According to r2SCAN+rVV10, LiScSe2 (Fd-3m) has a unit cell volume of 1297 Å³ and a number of formula units Z of 16.
According to WC, MoRh₂Zn (I4/mmm, #139) has a unit cell volume of 111.5 Å³, a number of formula units Z of 2 and a volume per atom of 13.94 Å³.
According to rev-vdW-DF2, Rb₂OsO₂F₄ (I4/mmm, #139) has a unit cell volume (18 atoms) of 322.0 Å³ and a volume per atom of 17.89 Å³.
According to PBEsol, ZrRuFeSn (F4̄3m, #216) has a unit cell volume (16 atoms) of 249.2 Å³.
At the r2SCAN level, AgPSe (Pnma) shows a unit cell volume (12 atoms) of 273.5 Å³.
At the PBEsol level, Ti₂Pt₂NiCuZn₂ (P4̄m2, #115) shows a unit cell volume of 109.7 Å³, a number of atoms in the cell of 8 and a volume per atom of 13.71 Å³.
According to HSE06, La₂Ru₃CoGa₄ (P4̄m2, #115) has a unit cell volume of 184.7 Å³, a number of formula units Z of 1 and a volume per atom of 18.47 Å³.
According to r2SCAN+D3(BJ), hafnium disulphide (Cmc2₁, #36) has a unit cell volume of 269.3 Å³ and a number of atoms in the cell of 12.
At the HSE06 level, CuGe₃SbSe₅ (P3m1, #156) shows a unit cell volume (10 atoms) of 228.8 Å³.
According to r2SCAN-L, LiSi₂As₃ (Imm2, #44) has a unit cell volume of 258.3 Å³, a number of atoms in the cell of 12 and a volume per atom of 21.53 Å³.
At the MACE-MPA-0+D3(BJ) (machine-learned potential) level, MgCdSe₂ (P3m1, #156) shows a unit cell volume of 110.2 Å³ and a number of formula units Z of 1.
At the r2SCAN level, V₂Ni₃PtSi₆ (Fmm2, #42) shows a unit cell volume (48 atoms) of 670.3 Å³ and a volume per atom of 13.96 Å³.
At the HSE06 level, M'-yttrium tantalate shows a unit cell volume (Z = 2) of 147.1 Å³.
According to HSE06, Sr₄SeS₂Te (Pmmm, #47) has a unit cell volume of 247.6 Å³ and a number of formula units Z of 1.
At the AM05 level, fluorite-type strontium chloride (Fm3̄m, #225) shows a unit cell volume of 338.6 Å³ and a number of atoms in the cell of 12.
According to HSE06, Cs₄IrS₄ (C2/m, #12) (remark: not the ground state) has a unit cell volume of 658.6 Å³, a number of atoms in the cell of 18 and a volume per atom of 36.59 Å³.
At the PET-OMat-S (machine-learned potential) level, Ta₅Al₂C₃ (R3̄m, #166) shows a unit cell volume (hexagonal axes, 30 atoms) of 416.5 Å³.
According to HSE06, Cu2InGaS4 (I-4) has a unit cell volume of 323.7 Å³ and a number of formula units Z of 2.
At the HSE06 level, MgHgSe2 (I-42d) shows a unit cell volume of 445.4 Å³, a number of atoms in the cell of 16 and a volume per atom of 27.84 Å³.
At the PBE level, niccolite (nickel arsenide) shows a unit cell volume of 58.75 Å³ and a number of formula units Z of 2.
According to r2SCAN+U, Mg₃Ni₂F₁₂ (R3, #146) has a unit cell volume (hexagonal axes, Z = 3) of 554.9 Å³.
According to r2SCANh, BaPb2Hf2S7 (Cmc21) has a unit cell volume of 1223 Å³ and a number of formula units Z of 4.
At the PBEsol level, Rb₂InBr₅ (P4/mmm, #123) shows a unit cell volume (Z = 1) of 304.4 Å³.
According to r2SCAN+rVV10, RuAsP₃ (Pc, #7) has a unit cell volume (10 atoms) of 161.8 Å³.